Calculated properties

* CsLi$_2$BS$_3$ in Pnma, no. 62: DFT-r2SCAN frequency of the strongest IR mode 862 cm⁻¹, integrated molar absorption coefficient of the strongest IR band 748 km/mol, IR intensity summed over all modes 2586 km/mol, max. polar LO freq. 900 cm⁻¹
* InAl$_2$As$_3$ in Cc, no. 9, interstitial H atom (H$_{i}$): DFT-HSE06 ε(-1/+1) − E$_v$ 1.00 eV, E$_c$ − ε(-1/+1) 1.04 eV
* ZrGeO$_4$ (zirconium germanate) in Cmmm, no. 65: DFT (LDA) m$_e$* 0.39 m_0
* YAsO in P4/nmm, no. 129: r²SCAN+rVV10 E$_f$ -2.39 eV/atom